Simulation summary

r²SCAN+rVV10 shifted to the HSE06 gap run on Ag3TaBr2Cl6 [C2/m] finished: refractive index at long wavelengths = 2.22, electronic permittivity = 4.91, refractive index at 589 nm = 2.62, birefringence at long wavelengths = 0.219, birefringence at 589 nm = 0.622, onset of direct absorption at 1 per μm = 2.25 eV
r²SCAN shifted to the HSE06 gap run on Ca5P4 [Cmce] finished: refractive index at long wavelengths = 2.78, electronic permittivity = 7.70, refractive index at 589 nm = 3.16, birefringence at long wavelengths = 0.047, birefringence at 589 nm = 0.108, onset of direct absorption at 1 per μm = 1.81 eV
r²SCAN+rVV10 shifted to the HSE06 gap run on TaSbF10 [P-1] finished: refractive index at long wavelengths = 1.49, electronic permittivity = 2.23, refractive index at 589 nm = 1.50, birefringence at long wavelengths = 0.038, birefringence at 589 nm = 0.040, Abbe number = 71
r²SCAN+rVV10 shifted to the HSE06 gap run on CaCd2Br6 [C2/m] finished: refractive index at long wavelengths = 1.92, electronic permittivity = 3.68, refractive index at 589 nm = 1.97, birefringence at long wavelengths = 0.033, birefringence at 589 nm = 0.035, Abbe number = 27
r²SCAN shifted to the HSE06 gap run on NH4ZnBP2O8 [P-1] finished: refractive index at long wavelengths = 1.55, electronic permittivity = 2.41, refractive index at 589 nm = 1.56, birefringence at long wavelengths = 0.015, birefringence at 589 nm = 0.015, Abbe number = 85
r²SCAN shifted to the HSE06 gap run on CaNbF6 [C2/m] finished: refractive index at long wavelengths = 1.42, electronic permittivity = 2.02, refractive index at 589 nm = 1.47, birefringence at long wavelengths = 0.008, birefringence at 589 nm = 0.012, onset of direct absorption at 1 per μm = 2.36 eV
r²SCAN+rVV10 shifted to the HSE06 gap run on Rb2PoBr2Cl4 [I4/m] finished: refractive index at long wavelengths = 1.98, electronic permittivity = 3.92, refractive index at 589 nm = 2.07, birefringence at long wavelengths = 0.125, birefringence at 589 nm = 0.170, Abbe number = 14
r²SCAN shifted to the HSE06 gap run on SrAgF4 [C2/m] finished: refractive index at long wavelengths = 1.60, electronic permittivity = 2.56, refractive index at 589 nm = 1.63, birefringence at long wavelengths = 0.188, birefringence at 589 nm = 0.222, Abbe number = 20
r²SCAN+rVV10 shifted to the HSE06 gap run on Sr2AuP [P21/m] finished: refractive index at long wavelengths = 3.34, electronic permittivity = 11.2, refractive index at 589 nm = 4.17, birefringence at long wavelengths = 0.072, birefringence at 589 nm = 1.357, onset of direct absorption at 1 per μm = 1.43 eV
r²SCAN+U shifted to the HSE06 gap run on NaCrV2O7 [C2] finished: refractive index at long wavelengths = 2.11, electronic permittivity = 4.44, refractive index at 589 nm = 2.19, birefringence at long wavelengths = 0.095, birefringence at 589 nm = 0.098, Abbe number = 18
r²SCAN shifted to the HSE06 gap run on Ce4AuN4Br3 [Amm2] finished: refractive index at long wavelengths = 2.95, electronic permittivity = 8.71, refractive index at 589 nm = 4.09, birefringence at long wavelengths = 0.172, birefringence at 589 nm = 0.189, onset of direct absorption at 1 per μm = 2.11 eV
r²SCAN+U shifted to the HSE06 gap run on cubic potassium hexafluoromanganate(IV) finished: refractive index at long wavelengths = 1.52, electronic permittivity = 2.32, refractive index at 589 nm = 1.54, Abbe number = 44, onset of direct absorption at 1 per μm = 6.04 eV, calculated onset above band gap = 0.27 eV
r²SCAN shifted to the HSE06 gap run on BaAlOsO6 [P312] finished: refractive index at long wavelengths = 2.21, electronic permittivity = 4.89, refractive index at 589 nm = 2.49, birefringence at long wavelengths = 0.069, birefringence at 589 nm = 0.189, onset of direct absorption at 1 per μm = 1.91 eV
r²SCAN+rVV10 shifted to the HSE06 gap run on K2NpPuTe4 [P2/m] finished: refractive index at long wavelengths = 2.52, electronic permittivity = 6.37, refractive index at 589 nm = 2.53, birefringence at long wavelengths = 0.325, birefringence at 589 nm = 1.146, onset of direct absorption at 1 per μm = 1.74 eV
r²SCAN+rVV10 shifted to the HSE06 gap run on potassium hexabromohafnate [P21/c] finished: refractive index at long wavelengths = 1.86, electronic permittivity = 3.47, refractive index at 589 nm = 1.92, birefringence at long wavelengths = 0.009, birefringence at 589 nm = 0.010, Abbe number = 22
r²SCAN shifted to the HSE06 gap + spin-orbit coupling run on Bi2OSe2 [Cmc21] finished: refractive index at long wavelengths = 3.75, electronic permittivity = 14.1, refractive index at 589 nm = 4.63, birefringence at long wavelengths = 0.411, birefringence at 589 nm = 1.043, onset of direct absorption at 1 per μm = 1.23 eV
r²SCAN+U shifted to the HSE06 gap run on CoSi(BO3)2 [R-3] finished: refractive index at long wavelengths = 1.78, electronic permittivity = 3.16, refractive index at 589 nm = 1.79, birefringence at long wavelengths = 0.067, birefringence at 589 nm = 0.069, Abbe number = 70
r²SCAN shifted to the HSE06 gap run on rhombohedral neodymium oxyfluoride [R-3m] finished: refractive index at long wavelengths = 1.81, electronic permittivity = 3.28, refractive index at 589 nm = 1.83, birefringence at long wavelengths = 0.030, birefringence at 589 nm = 0.032, Abbe number = 52; vs measured: NdOF (phase not stated): refractive index 1.82 (at 589 nm)
r²SCAN+rVV10 shifted to the HSE06 gap run on C8H14O4 [P21/c] finished: refractive index at long wavelengths = 1.54, electronic permittivity = 2.36, refractive index at 589 nm = 1.55, birefringence at long wavelengths = 0.123, birefringence at 589 nm = 0.131, Abbe number = 62
r²SCAN shifted to the HSE06 gap run on RbUO2(AsO4) [C2/c] finished: refractive index at long wavelengths = 1.68, electronic permittivity = 2.82, refractive index at 589 nm = 1.70, birefringence at long wavelengths = 0.069, birefringence at 589 nm = 0.065, Abbe number = 39
r²SCAN+U shifted to the HSE06 gap run on CaMg14VO16 [P4/mmm] finished: refractive index at long wavelengths = 1.75, electronic permittivity = 3.05, refractive index at 589 nm = 1.77, birefringence at long wavelengths = 0.012, birefringence at 589 nm = 0.014, Abbe number = 54
r²SCAN+rVV10 shifted to the HSE06 gap run on Cs2TaI2Br4 [I4/mmm] finished: refractive index at long wavelengths = 2.08, electronic permittivity = 4.31, refractive index at 589 nm = 1.96, birefringence at long wavelengths = 0.111, birefringence at 589 nm = 0.018, onset of direct absorption at 1 per μm = 1.42 eV
r²SCAN+rVV10 shifted to the HSE06 gap run on C10H8O4 [P-1] finished: refractive index at long wavelengths = 1.86, electronic permittivity = 3.45, refractive index at 589 nm = 1.96, birefringence at long wavelengths = 0.641, birefringence at 589 nm = 0.805, Abbe number = 10
r²SCAN shifted to the HSE06 gap run on K3NpO2F5 [I41/amd] finished: refractive index at long wavelengths = 1.53, electronic permittivity = 2.34, refractive index at 589 nm = 1.54, birefringence at long wavelengths = 0.064, birefringence at 589 nm = 0.064, Abbe number = 58